Compound, Space group, Theory, Remark, Result
sphalerite-type CdSe, -, DFT (LDA), -, volume of the conventional unit cell (Z = 4) 217.7 Å³
K4Mg3Cl10, "I4/mmm, #139", r2SCAN+rVV10, -, cell volume V 851.7 Å³; number of atoms in the cell 34; volume per atom 25.05 Å³
Mg16Cr3S19, "R-3m, #166", DFT (r2SCAN), -, "unit cell volume (hexagonal axes, 114 atoms) 1971 Å³; volume per atom 17.29 Å³"
AlCu, "P4/mmm, #123", DFT (LDA), -, cell volume 25.05 Å³; number of formula units Z 1
Ba2CaRuSe6, "I4/m, #87", DFT (PBEsol), -, unit cell volume (20 atoms) 532.8 Å³
BeMgCd2Te2Se2, "Cmm2, #35", AM05, -, unit-cell volume (Z = 2) 442.8 Å³
Hf2Co3Ni4, "C2/m, #12", DFT (r2SCAN), -, unit cell volume 226.4 Å³; number of formula units Z 2
Sr2Pb, "Pnma, #62", DFT (r2SCAN), -, unit cell volume (12 atoms) 469.4 Å³; volume per atom 39.12 Å³
K3FeAs2O8, C2/c, PBE+U, -, cell volume (56 atoms) 851.2 Å³; volume per atom 15.20 Å³
BaSrZrS4, "I4mm, #107", SevenNet-l3i5 (machine-learned potential), -, volume of the unit cell 386.3 Å³; number of formula units Z 2; volume per atom 27.59 Å³
ZnP2, Pna21, hybrid DFT (HSE06), -, volume of the conventional unit cell (Z = 4) 239.9 Å³
InGeTe, R-3m, DFT (r2SCAN), -, "conventional cell volume (hexagonal axes, 18 atoms) 580.7 Å³; volume per atom 32.26 Å³"
NaEuTi2O6, "Pmn21, #31", DFT (r2SCAN), -, unit cell volume 223.4 Å³; number of formula units Z 2
MgZnSc4O8, "F-43m, #216", SevenNet-l3i5 (machine-learned potential), -, volume of the unit cell (56 atoms) 684.5 Å³; volume per atom 12.22 Å³
Na2PdPtCuAg, "P21/m, #11", DFT (r2SCAN), -, unit cell volume (Z = 2) 211.4 Å³
Dy3GaO6, "Cmc21, #36", DFT (r2SCAN), -, unit cell volume 527.6 Å³; number of formula units Z 4
Ir2CuAl, "Fm-3m, #225", revTPSS, -, unit cell volume (Z = 4) 208.9 Å³
ZnTl2SiP4, "I-42m, #121", DFT (r2SCAN), -, unit cell volume (Z = 2) 366.1 Å³; volume per atom 22.88 Å³
In4Ga4S3Se5, "Pm, #6", PBE+D3(BJ), -, volume of the conventional unit cell 413.7 Å³; number of atoms in the cell 16
ScTaN2, "P63/mmc, #194", DFT (r2SCAN), -, unit-cell volume 85.68 Å³; number of formula units Z 2; volume per atom 10.71 Å³
MgZn3Bi2Sb2N8, "P1, #1", hybrid DFT (HSE06), -, volume of the unit cell (16 atoms) 234.7 Å³
BaPbZr2O6, "Pmm2, #25", DFT (PBEsol), -, volume of the unit cell (Z = 1) 145.6 Å³
Mg3ZrHg5, I4mm, r2SCAN+rVV10, -, unit cell volume 369.2 Å³; number of formula units Z 2
TaNbO5, "P-1, #2", r2SCAN+rVV10, -, volume of the conventional unit cell 166.0 Å³; number of atoms in the cell 14
Ni, -, DFT (PBEsol), -, conventional cell volume (4 atoms) 41.54 Å³; volume per atom 10.38 Å³
PuSn3, Pm-3m, HISS, not the ground state, volume of the unit cell (4 atoms) 100.6 Å³
In6NP4As, "P3m1, #156", GFN1-xTB (tight binding), -, unit cell volume (Z = 1) 302.3 Å³
K3In2GaO6, "C2/m, #12", DFT (PBEsol), -, cell volume V 326.5 Å³; number of atoms in the cell 24
Sn2Pb3S2Se3, R3m, DFT (r2SCAN), -, cell volume V (hexagonal axes) 824.1 Å³; number of atoms in the cell 30
ZrMoC2, "R3m, #160", DFT (PBEsol), -, cell volume V (hexagonal axes) 137.1 Å³; number of formula units Z 3
Ge2STe, "Pmmn, #59", DFT (PBEsol), -, cell volume 180.5 Å³; number of formula units Z 2; volume per atom 22.56 Å³
BrF2, P1, r2SCAN+rVV10, -, conventional cell volume (6 atoms) 105.2 Å³